Simulation summary

According to r²SCAN, Sc6BiAs2Te3 (space group C2/m) has a plasma frequency of 2.40 eV, an rms band velocity at the Fermi level of 3.74 ×10⁵ m/s, a product of resistivity and mean free path of 34.1 ×10⁻¹⁶ Ω m², a lowest Drude plasma frequency of 1.92 eV, a largest principal plasma frequency of 3.05 eV and a product of bulk resistivity and mean free path (ρ0λ) along the optimal axis of 21.2 ×10⁻¹⁶ Ω m². At the r²SCAN level, monoclinic double perovskite Sr2YbNbO6 (at 600 kelvin) shows a κ_lat of 1.8 W/m-K, a monoisotopic lattice thermal conductivity of 1.8 W/m-K, a lattice thermal conductivity κL for 100 nm grains of 1.6 W/m-K, a lattice thermal diffusivity of 0.63 mm²/s, a CV per unit volume of 2.84 MJ/(m³ K) and a mode-heat-capacity-weighted average anharmonic linewidth as a percentage of frequency of 7.4. According to MACE-MPA-0 (machine-learned potential), Sr12SiGe3O4 (space group Pm) has an E_form of -1.5 eV atom⁻¹. At the r²SCAN+rVV10 level, Rb4Pu3HfS8 (space group R-3m) shows a partial DOS of Pu 6d states at EF per eV and Pu atom of 0.32, a partial DOS of Pu 5f states at EF per eV and Pu atom of 2.12, a partial DOS of Hf 5d states at EF per eV and Hf atom of 0.48 and a partial DOS of S 3p states at EF per eV and S atom of 0.036. According to r²SCAN0, MgSn3O4 (space group P4mm) has a theoretical minimum direct band gap of 2.460 eV. At the r²SCAN level, Hf5Zr5Sn6 (space group Amm2) (remark: metallic, and in good metals electrons carry most of the heat) shows a bulk-to-shear modulus ratio of 2.00, a P-wave velocity VP of 4.49 km/s, a S-wave velocity VS of 2.46 km/s, an average speed of sound of 2.74 km/s, a characteristic Debye temperature Θ of 290 K and a minimum phonon thermal conductivity of 0.66 W/m-K. At the r²SCAN with HSE06 band edges level, La_Nb in Ca2LaNbO6 (space group Pc) shows a number of unpaired electrons per defect of charge +3 of 1, a number of unpaired electrons per defect of charge +2 of 0.00, a number of unpaired electrons per defect of charge -1 of 1 and a number of unpaired electrons per defect of charge -2 of 0.00. According to HSE06, RbNaAgF6 (space group C2) has a theoretical Eg of 2.2 eV. At the r²SCAN level, the (001) surface plane of nickel digermanide (space group Cmce) (outermost layer half a layer of Ge, subsurface Ge) shows a directionally averaged tensile surface stress of -0.3 N/m. At the r²SCAN level, Cs4(O2)6Cl (space group Im-3) shows an EFG asymmetry parameter η at the O site of 0.81, an O quadrupolar coupling magnitude of 11.3 MHz and a highest ν_NQR(O) of 3.09 MHz. According to r²SCAN+rVV10, amorphous Si0.58C0.111N0.309:H (19 at.% H, mass density 2.020 g cm⁻³) (remark: a learned potential made the glass) has a hydrostatic pressure of -2.8 GPa. According to r²SCAN+rVV10, AgMo6Te6 (space group C2/m) has a bulk modulus B0 of 38 GPa. According to r²SCAN+rVV10, Cs2InGaBr6 (space group Fm-3m) has a Cs 5p electron count per atom (filled states) of 6.0, an occupied Cs 5p band centre relative to the VBM of -8.09 eV, an In 5s electron count per atom (filled states) of 1.0, an occupied In 5s band centre relative to the VBM of -6.73 eV, an In 5p electron count per atom (filled states) of 1.5 and a Ga 4s electron count per atom (filled states) of 1.8. According to HSE06, Na3UI2Br6 (space group C2/m) has a theoretical Eg of 1.6 eV. At the r²SCAN+rVV10 level, RbSbOSe (space group Cc) shows a mean Bader basin volume V_Bader of Rb of 28.4 Å^3, a mean Bader basin volume V_Bader of Sb of 25.8 Å^3, a mean Bader basin volume V_Bader of O of 17.3 Å^3 and a mean Bader basin volume V_Bader of Se of 41.2 Å^3. At the r²SCAN+rVV10 level, tetragonal ScVO4(100) deposited on rhombohedral NaYS2(0001) shows a work of separation per unit area of 0.34 J m⁻², a shortest distance across the interface of 2.37 Å and an interfacial dipole shift of 1.47 eV. According to r²SCAN, Ba2GeO3 (space group Pnma) has an E_form of -2.5 eV atom⁻¹. According to r²SCAN+U, the (11-3) surface of Sr2La2Cr3MoO12 (space group C2/m) (ending in 4 O over O) has a directionally averaged tensile surface stress of 0.6 N/m. At the r²SCAN level, Ag4SF (space group P-1) shows a hull distance of 29 meV per atom, a crystal binding energy relative to isolated atoms of 3.01 eV atom⁻¹ and a D_calc of 7.85 g cm⁻³. According to LDA, Pb4MgS5 (space group R-3m) (at 0.5 GPa) has a V/N of 23 Å³ per atom. According to r²SCAN with HSE06 band edges, Mg_In in InGaO3 (space group R-3) (at the allowed chemical potentials that minimize its formation energy) has a formation energy in the +1 charge state with the Fermi level at the valence band maximum of 1.83 eV, a formation energy in the 0 charge state with the Fermi level at the valence band maximum of 1.84 eV and a formation energy in the -1 charge state with the Fermi level at the valence band maximum of 2.97 eV. At the r²SCAN level, La5ZnSn2 (space group I4/mcm) shows a magnetization M of 0.1 Bohr magnetons per atom. At the r²SCAN level, BaIr2BAs (space group I4mm) shows a shear modulus μ of 60.3 GPa, a modulus of elasticity of 151 GPa, a transverse contraction ratio of 0.25, a D_calc of 10.4 g cm⁻³, a bulk modulus of 93.3 GPa and a universal anisotropy index A^U of 1.3. At the r²SCAN+U ΔSCF, scaled to measurement level, Ca3Y2Si3O12 (space group I41/acd) shows an estimated lowest 4f→5d absorption energy of Ce³⁺ of 2.44 eV. At the r²SCAN level, Zr3Mo (space group Imm2) shows a Mo-site Vzz of 7.23 ×10²¹ V/m², an EFG asymmetry parameter η at the Mo site of 0.23, a Mo quadrupolar coupling magnitude of 3.84 MHz and a highest ν_NQR(Mo) of 1.14 MHz. According to MGGAC, Fe4STe3 (space group P4mm) (+4.5% biaxial strain in the (001) plane, other dimensions held) has a magnetization M of 1.4 Bohr magnetons per atom. At the r²SCAN+SOC level, electrons in Na4SnS4 (space group P-421c) shows a peak τ-scaled power factor σS²/τ at 300 K of 2.4 ×10¹⁰ W/(m K² s), a peak τ-scaled power factor σS²/τ at 600 K of 6.2 ×10¹⁰ W/(m K² s) and a peak τ-scaled power factor σS²/τ at 900 K of 10 ×10¹⁰ W/(m K² s). According to r²SCAN, AsSeO (space group I4/mmm) has a density of states N(E) averaged over approximately EF ± 0.2 eV of 0.087 states/eV per atom. According to vdW-DF2, sodium antimonite (space group C2/c) has a theoretical Eg of 1.5 eV. According to r²SCAN, interstitial Cl at the Ti5Si3(0001)/Si0.5Ge0.5(111) interface (1.88×10¹⁴ cm⁻²) (remark: the contact is strongly strained; a lone dopant may differ; an idealized interface; this method failed its lab check) has a partitioning energy (bulk Ti5Si3 minus bulk Si0.5Ge0.5) of -4.16 eV. According to G0W0@r²SCAN, Ac2Te3S2 (space group Cmmm) has a G0W0 electron lifetime at 2 eV of 21.0 fs, a G0W0 electron inelastic scattering length at 2 eV of 11.1 nm, a G0W0 electron inelastic scattering length at 5 eV of 1.7 nm, a hot-hole lifetime at 2 eV (G0W0) of 14.6 fs and a hole IMFP at 2 eV (G0W0) of 6.9 nm. At the TM level, Sb_Ir in Ba2Ir3O9 (space group I23) (substitution level 1/6) (remark: doubtful: it includes the strain energy of another functional's geometry) shows a substitutional energy of -3.2 eV.